Q: What does r2SCAN shifted to the HSE06 gap give for CsLaO2 in R-3m, #166?
A: The onset of direct absorption at 1 per μm is 4.16 eV, the theoretical onset above band gap is 0.18 eV, the onset of direct absorption at 10 per μm is 5.65 eV, the direct absorption at 589 nm is 0.00 per μm and the efficiency of an ideal solar cell 0.5 μm thick by direct absorption is 0.0 %.

Q: What does r²SCAN give for the V3S5(01-1) surface in P1, #1 (terminated by half a plane of V, with 5 S beneath)?
A: The work function is 4.96 eV.

Q: What does r²SCAN give for CrSn2Se4 in Pbam, #55?
A: The band centre from the Fermi level (filled shells, Se 4p) is -2.84 eV.

Q: What does r²SCAN give for MnTi2S4 in C2/m?
A: The elastic constant (C11) is 127 GPa, the elastic constant (C12) is 37.8 GPa, the elastic constant (C13) is 33.6 GPa, the elastic constant (C22) is 154 GPa, the elastic constant (C23) is 32.6 GPa and the elastic constant (C33) is 144 GPa.